Q: What does r2SCAN meta-GGA give for LiAsP₂S₆ (space group No. 146)?
A: The unit cell volume (hexagonal axes) is 654.3 Å³ and the number of atoms in the cell is 30.

Task: estimate the DFT-LDA result for NbTaC₂ (space group No. 123).
Answer: unit cell volume 43.30 Å³, number of formula units Z 1 and volume per atom 10.83 Å³